Calculated properties

film of InPS4(100) on InAs(100)
functional: r2SCAN+rVV10
shortest film–substrate distance: 2.24 Å
interface dipole barrier: -0.152 eV